{"formula": "Y3AuIn3", "sg": "C2/m", "xc": "r2SCAN", "ρλ along the worst axis [×10⁻¹⁶ Ω m²]": 52.5}
{"formula": "ZrVGe", "sg": "I4/mmm", "case": "(103) surface, ending in half a plane of V over Ge", "xc": "r2SCAN", "E_surf [J/m2]": 2.36}